* monoclinic Cs$_{2}$BiSc$_{5}$Te$_{10}$ in C2/m, temperature: 300: Boltzmann equation in PET-MAD, on a structure that the potential relaxed and DFT didn't mean LTC at 300 K (phonon Boltzmann equation, machine-learned force field) 0.99 W/(m K), lattice contribution to the thermal conductivity at 300 K, maximum over all directions (Boltzmann transport, machine-learnt potential) 1.56 W/(m K), lowest directional lattice thermal conductivity at 300 K from the Boltzmann transport equation with a machine-learning interatomic potential 0.47 W/(m K), max/min LTC anisotropy at 300 K (MLIP-BTE) 3.35, average isotopically pure lattice thermal conductivity at 300 K (BTE, machine-learning potential) 0.99 W/(m K), MLIP-predicted mean relative line width of the phonon modes at 300 K from the Peierls-Boltzmann equation 2.47 %
* tetragonal ScSbO$_{4}$ in I4$_{1}$md, temperature: 300: Boltzmann equation in PET-MAD, on a structure that the potential relaxed and DFT didn't mean LTC at 300 K (phonon Boltzmann equation, machine-learned force field) 19.70 W/(m K), lattice contribution to the thermal conductivity at 300 K, maximum over all directions (Boltzmann transport, machine-learnt potential) 24.22 W/(m K), lowest directional lattice thermal conductivity at 300 K from the Boltzmann transport equation with a machine-learning interatomic potential 17.44 W/(m K), max/min LTC anisotropy at 300 K (MLIP-BTE) 1.39, average isotopically pure lattice thermal conductivity at 300 K (BTE, machine-learning potential) 19.78 W/(m K), MLIP-predicted mean relative line width of the phonon modes at 300 K from the Peierls-Boltzmann equation 1.07 %
* cubic MgSe in Fm$\bar{3}$m, temperature: 300: Boltzmann equation in PET-MAD, on a structure that the potential relaxed and DFT didn't mean LTC at 300 K (phonon Boltzmann equation, machine-learned force field) 10.34 W/(m K), lattice contribution to the thermal conductivity at 300 K, maximum over all directions (Boltzmann transport, machine-learnt potential) 10.34 W/(m K), lowest directional lattice thermal conductivity at 300 K from the Boltzmann transport equation with a machine-learning interatomic potential 10.34 W/(m K), max/min LTC anisotropy at 300 K (MLIP-BTE) 1.00, average isotopically pure lattice thermal conductivity at 300 K (BTE, machine-learning potential) 10.64 W/(m K), MLIP-predicted mean relative line width of the phonon modes at 300 K from the Peierls-Boltzmann equation 3.30 %
* monoclinic PbLu$_{2}$HfMo$_{2}$O$_{12}$ in P2/c, temperature: 300: Boltzmann equation in PET-MAD, on a structure that the potential relaxed and DFT didn't mean LTC at 300 K (phonon Boltzmann equation, machine-learned force field) 1.02 W/(m K), MLIP-predicted mean relative line width of the phonon modes at 300 K from the Peierls-Boltzmann equation 5.96 %